{"formula": "KICl4", "sg": "I4/mcm", "xc": "r2SCAN+rVV10", "remark": "without LO-TO splitting", "highest zone-center phonon [cm-1]": 279}